Computed values

Crystal  Symmetry  Functional  Result
YNb2N4  Cmcm  r2SCAN, harmonic, at constant volume  harmonic heat capacity at 298 K by r2SCAN 133.0 J/(mol K)
orthorhombic MnFe2Pd5  Pbam, No. 55  DFT-r2SCAN  energy above hull 37 meV/atom; cohesive energy 4.36 eV/atom; states at Fermi level 0.40 per eV per atom; unenhanced Sommerfeld coefficient 7.44 mJ/(mol K²); density 10.06 g/cm³